Compound  Space group  Method  Result
Cs2LiTlF6  Fm-3m  HSE  unit cell volume (40 atoms) 691.6 Å³; volume per atom 17.29 Å³
Rb3BrI2  P4/mmm, tetragonal  PET-OMAD-S (machine-learned potential)  unit cell volume 232.3 Å³; number of formula units Z 1